Computed values

Crystal; Space group; Theory; Result
YSc3Zn4; P4/mmm; r2SCAN meta-GGA; "field gradient Vzz (Y) -2.10 ×10²¹ V/m²; field gradient's asymmetry (Y) 0.00; field gradient Vzz (Zn) -0.36 ×10²¹ V/m²; field gradient's asymmetry (Zn) 0.56; quadrupole coupling size (Zn) 1.08 MHz; highest NQR line (Zn) 0.306 MHz"
C20H30Li2N2O12; P-1; r²SCAN+rVV10; "field gradient Vzz (Li) -0.111 ×10²¹ V/m²; field gradient's asymmetry (Li) 0.52; quadrupole coupling size (Li) 0.107 MHz; highest NQR line (Li) 0.056 MHz; field gradient Vzz (N) -8.86 ×10²¹ V/m²; field gradient's asymmetry (N) 0.38"
yttrium platinum gallium germanide Y3PtGa3Ge2; P-62m, hexagonal; r2SCAN meta-GGA; "field gradient Vzz (Y) -1.58 ×10²¹ V/m²; field gradient Vzz (Ga) -6.76 ×10²¹ V/m²; field gradient's asymmetry (Ga) 0.08; quadrupole coupling size (Ga) 28.0 MHz; highest NQR line (Ga) 14.0 MHz"
zinc aluminum fluoride ZnAlF5; C2/c, monoclinic; r2SCAN meta-GGA; "field gradient Vzz (Zn) -7.74 ×10²¹ V/m²; field gradient's asymmetry (Zn) 0.63; quadrupole coupling size (Zn) 22.8 MHz; highest NQR line (Zn) 6.41 MHz; field gradient Vzz (Al) 0.61 ×10²¹ V/m²; field gradient's asymmetry (Al) 0.55"
europium rhodium germanide EuRh2Ge2; I4/mmm, tetragonal; r2SCAN meta-GGA; "field gradient Vzz (Eu) -10.1 ×10²¹ V/m²; field gradient's asymmetry (Eu) 0.00; quadrupole coupling size (Eu) 222 MHz; highest NQR line (Eu) 66.5 MHz; field gradient Vzz (Rh) -0.96 ×10²¹ V/m²; field gradient's asymmetry (Rh) 0.00"
intermetallic Ti4CuGa5; P4/m, tetragonal; r2SCAN meta-GGA; "field gradient Vzz (Ti) 3.16 ×10²¹ V/m²; field gradient's asymmetry (Ti) 0.97; quadrupole coupling size (Ti) 18.9 MHz; highest NQR line (Ti) 3.64 MHz; field gradient Vzz (Cu) 1.89 ×10²¹ V/m²; field gradient's asymmetry (Cu) 0.00"
Ba2 Ga1 Se5 Te1; Cmc21, orthorhombic; r²SCAN+rVV10; "field gradient Vzz (Ga) -5.34 ×10²¹ V/m²; field gradient's asymmetry (Ga) 0.17; quadrupole coupling size (Ga) 22.1 MHz; highest NQR line (Ga) 11.1 MHz; field gradient Vzz (Te) -54.2 ×10²¹ V/m²; field gradient's asymmetry (Te) 0.14"
lanthanum nickel iridium germanide La2Ni4IrGe3; P-4m2, tetragonal; r2SCAN meta-GGA; "field gradient Vzz (La) -0.84 ×10²¹ V/m²; quadrupole coupling size (La) 4.19 MHz; highest NQR line (La) 0.879 MHz"
SrAu2GeSe4; I222; r²SCAN+rVV10; "field gradient Vzz (Sr) -5.34 ×10²¹ V/m²; field gradient's asymmetry (Sr) 0.32; quadrupole coupling size (Sr) 39.4 MHz; highest NQR line (Sr) 6.51 MHz; field gradient Vzz (Ge) 0.52 ×10²¹ V/m²"
Sr3ZnON2; P4/mmm; r2SCAN meta-GGA; "field gradient Vzz (Zn) -20.5 ×10²¹ V/m²; field gradient's asymmetry (Zn) 0.00; quadrupole coupling size (Zn) 60.4 MHz; highest NQR line (Zn) 18.1 MHz; field gradient Vzz (O) -2.20 ×10²¹ V/m²; field gradient's asymmetry (O) 0.00"
Am1 Ba2 Co1 Cu2 O7; Pmm2, orthorhombic; r²SCAN+U; "field gradient Vzz (Ba) -9.04 ×10²¹ V/m²; field gradient's asymmetry (Ba) 0.95; quadrupole coupling size (Ba) 51.6 MHz; highest NQR line (Ba) 29.4 MHz; field gradient Vzz (Cu) -11.6 ×10²¹ V/m²; field gradient's asymmetry (Cu) 0.29"
Li2CaPaF8; I-4; r2SCAN meta-GGA; "field gradient Vzz (Ca) -0.69 ×10²¹ V/m²; field gradient's asymmetry (Ca) 0.00; quadrupole coupling size (Ca) 0.679 MHz; highest NQR line (Ca) 0.146 MHz"
Ge2 Sb1 Y5; I4/mcm, tetragonal; r2SCAN meta-GGA; "field gradient Vzz (Ge) -3.44 ×10²¹ V/m²; field gradient's asymmetry (Ge) 0.73; quadrupole coupling size (Ge) 16.3 MHz; highest NQR line (Ge) 2.60 MHz; field gradient Vzz (Sb) 1.50 ×10²¹ V/m²; field gradient's asymmetry (Sb) 0.00"
Mg2Pd5Sb2; P4/mmm; r2SCAN meta-GGA; "field gradient Vzz (Sb) 13.8 ×10²¹ V/m²; field gradient's asymmetry (Sb) 0.00; quadrupole coupling size (Sb) 181 MHz; highest NQR line (Sb) 54.3 MHz"
Cs1 F2 Fe9 Na1 O24 P6; P-1, triclinic; r²SCAN+U; "field gradient Vzz (Cs) -7.14 ×10²¹ V/m²; field gradient's asymmetry (Cs) 0.54; quadrupole coupling size (Cs) 0.592 MHz; highest NQR line (Cs) 0.123 MHz; field gradient Vzz (Na) 0.90 ×10²¹ V/m²; field gradient's asymmetry (Na) 0.78"
intermetallic Au5In; C2/m, monoclinic; r2SCAN meta-GGA; "field gradient Vzz (In) -2.15 ×10²¹ V/m²; field gradient's asymmetry (In) 0.08; quadrupole coupling size (In) 40.1 MHz; highest NQR line (In) 6.67 MHz"
Cl1 Ga1 Hg1 Se1; P3m1, trigonal; r²SCAN+rVV10; "field gradient Vzz (Cl) 20.7 ×10²¹ V/m²; field gradient's asymmetry (Cl) 0.00; quadrupole coupling size (Cl) 40.9 MHz; highest NQR line (Cl) 20.5 MHz"
cesium silver tantalum telluride CsAg2TaTe4; Ama2, orthorhombic; r²SCAN+rVV10; "field gradient Vzz (Cs) -2.83 ×10²¹ V/m²; field gradient's asymmetry (Cs) 0.48; quadrupole coupling size (Cs) 0.235 MHz; highest NQR line (Cs) 0.049 MHz; field gradient Vzz (Ta) -4.03 ×10²¹ V/m²; field gradient's asymmetry (Ta) 0.90"
zirconium osmium palladium antimonide Zr2OsPdSb2; I-42d, tetragonal; r2SCAN meta-GGA; "field gradient Vzz (Zr) -4.25 ×10²¹ V/m²; field gradient's asymmetry (Zr) 0.93; quadrupole coupling size (Zr) 18.1 MHz; highest NQR line (Zr) 4.84 MHz; field gradient Vzz (Sb) -3.07 ×10²¹ V/m²; field gradient's asymmetry (Sb) 0.86"
lead thorium iodide PbThI6; P-31c, trigonal; r²SCAN+rVV10; "field gradient Vzz (I) 22.4 ×10²¹ V/m²; field gradient's asymmetry (I) 0.46; quadrupole coupling size (I) 373 MHz; highest NQR line (I) 108 MHz"
B6 Ba7 O18 Sn1; R-3, rhombohedral; r2SCAN meta-GGA; "field gradient Vzz (Sn) 1.91 ×10²¹ V/m²; field gradient's asymmetry (Sn) 0.00; field gradient Vzz (B) 2.57 ×10²¹ V/m²; field gradient's asymmetry (B) 0.38; quadrupole coupling size (B) 2.52 MHz; highest NQR line (B) 1.29 MHz"
C19H11NO3; P-1; r²SCAN+rVV10; "field gradient Vzz (N) -7.70 ×10²¹ V/m²; field gradient's asymmetry (N) 0.18; quadrupole coupling size (N) 3.80 MHz; highest NQR line (N) 3.02 MHz"
Br2 F4 Na1 Sb1; P42/m, tetragonal; r2SCAN meta-GGA; "field gradient Vzz (Na) 0.52 ×10²¹ V/m²; field gradient's asymmetry (Na) 0.00; quadrupole coupling size (Na) 1.31 MHz; highest NQR line (Na) 0.653 MHz; field gradient Vzz (Sb) -9.65 ×10²¹ V/m²; field gradient's asymmetry (Sb) 0.03"
B3 Cl1 Eu5 O9; C2221, orthorhombic; r2SCAN meta-GGA; "field gradient Vzz (Cl) -1.90 ×10²¹ V/m²; field gradient's asymmetry (Cl) 0.75; quadrupole coupling size (Cl) 3.76 MHz; highest NQR line (Cl) 2.05 MHz"
Al1 Si1 Te3; P-31m, trigonal; r²SCAN+rVV10; "field gradient Vzz (Al) -0.119 ×10²¹ V/m²; field gradient's asymmetry (Al) 0.00; quadrupole coupling size (Al) 0.422 MHz; highest NQR line (Al) 0.126 MHz; field gradient Vzz (Si) -2.98 ×10²¹ V/m²; field gradient's asymmetry (Si) 0.00"
La6 P5 S1; C2/m, monoclinic; r²SCAN+rVV10; field gradient Vzz (S) 0.03 ×10²¹ V/m²
francium mercury tin sulfide Fr2Hg3Sn2S8; P-1, triclinic; r²SCAN+rVV10; "field gradient Vzz (Fr) -5.71 ×10²¹ V/m²; field gradient's asymmetry (Fr) 0.55; field gradient Vzz (Sn) 5.05 ×10²¹ V/m²; field gradient's asymmetry (Sn) 0.84"
Br1 Sb1 Zn2; I-42d, tetragonal; r²SCAN+rVV10; "field gradient Vzz (Zn) -11.6 ×10²¹ V/m²; field gradient's asymmetry (Zn) 0.25; quadrupole coupling size (Zn) 34.3 MHz; highest NQR line (Zn) 10.2 MHz; field gradient Vzz (Sb) -1.01 ×10²¹ V/m²; field gradient's asymmetry (Sb) 0.00"
Ti4SiB; P4/mcc; r2SCAN meta-GGA; "field gradient Vzz (B) 1.34 ×10²¹ V/m²; field gradient's asymmetry (B) 0.00; quadrupole coupling size (B) 1.32 MHz; highest NQR line (B) 0.658 MHz"
Cl2 Si1 Y2; P-3m1, trigonal; r²SCAN+rVV10; "field gradient Vzz (Y) 2.11 ×10²¹ V/m²; field gradient's asymmetry (Y) 0.00; field gradient Vzz (Si) -0.56 ×10²¹ V/m²; field gradient's asymmetry (Si) 0.00; field gradient Vzz (Cl) -2.05 ×10²¹ V/m²; field gradient's asymmetry (Cl) 0.00"
intermetallic Sc4CoPdCu2; R-3m, rhombohedral; r2SCAN meta-GGA; "field gradient Vzz (Co) 1.15 ×10²¹ V/m²; field gradient's asymmetry (Co) 0.00; quadrupole coupling size (Co) 11.6 MHz; highest NQR line (Co) 2.50 MHz; field gradient Vzz (Pd) -1.00 ×10²¹ V/m²; field gradient's asymmetry (Pd) 0.00"
intermetallic Yb4Cu2Sn5; Pmmn, orthorhombic; r2SCAN meta-GGA; "field gradient Vzz (Cu) 1.69 ×10²¹ V/m²; field gradient's asymmetry (Cu) 0.68; quadrupole coupling size (Cu) 8.98 MHz; highest NQR line (Cu) 4.82 MHz"